{"formula": "BiNbO4 (bismuth niobate)", "sg": "Cmc2_1, No. 36", "xc": "GGA-PBEsol", "remark": "doubtful", "electron effective mass [electron masses]": 0.77}
{"formula": "PbHg2ZnSe4", "sg": "Pm", "xc": "r²SCAN", "electron effective mass [electron masses]": 0.37}
{"formula": "ZnMnF4", "sg": "C2/c, No. 15", "xc": "r²SCAN+U", "electron effective mass [electron masses]": 0.49}
{"formula": "Co2Sn3S3", "sg": "R-3, No. 148", "xc": "r²SCAN", "electron effective mass [electron masses]": 1.80}
{"formula": "Sr7SnN6", "sg": "Pbcn", "xc": "r²SCAN", "electron effective mass [electron masses]": 0.28}
{"formula": "FeSnF6", "sg": "C2/m", "xc": "r²SCAN+U", "electron effective mass [electron masses]": 0.60}
{"formula": "CsSbO2", "sg": "C2/c, No. 15", "xc": "r²SCAN", "electron effective mass [electron masses]": 1.10}
{"formula": "Cd(PF6)Cl", "sg": "P1, No. 1", "xc": "r²SCAN+rVV10", "electron effective mass [electron masses]": 0.55}
{"formula": "RbK2Ni2F7", "sg": "I4/mmm, No. 139", "xc": "r²SCAN+U", "electron effective mass [electron masses]": 4.50}
{"formula": "Al(TeO3)F", "sg": "P2_1/c, No. 14", "xc": "r²SCAN", "electron effective mass [electron masses]": 2.00}
{"formula": "CsNaZn2As2", "sg": "P4mm", "xc": "mTASK", "electron effective mass [electron masses]": 0.22}
{"formula": "K4BeBi2", "sg": "R-3m, No. 166", "xc": "r²SCAN+rVV10", "electron effective mass [electron masses]": 0.24}
{"formula": "Ba3Sc2Cu2O5Se2", "sg": "I4/mmm", "xc": "r²SCAN", "electron effective mass [electron masses]": 0.42}
{"formula": "Ba2SnOS3", "sg": "Immm, No. 71", "xc": "AM05", "electron effective mass [electron masses]": 0.27}
{"formula": "(P3N5H5Cl4)(P2O2NCl4)", "sg": "P-1, No. 2", "xc": "r²SCAN+rVV10", "electron effective mass [electron masses]": 5.90}
{"formula": "Lu2Pt2O7", "sg": "Fd-3m", "case": "-2.4% biaxial strain in the (111) plane", "xc": "mBJ", "electron effective mass [electron masses]": 1.30}